First-principles data

K$_4$CoO$_4$ in P4$_2$/nmc | r2SCAN+U | isochoric heat capacity C$_V$ at T = 50 K: 54.9 J/(mol K) | isochoric heat capacity C$_V$ at T = 100 K: 117.9 J/(mol K) | isochoric heat capacity C$_V$ at T = 200 K: 172.8 J/(mol K) | isochoric heat capacity C$_V$ at T = 298 K: 195.3 J/(mol K) | isochoric heat capacity C$_V$ at T = 600 K: 216.0 J/(mol K) | isochoric heat capacity C$_V$ at T = 1000 K: 221.4 J/(mol K)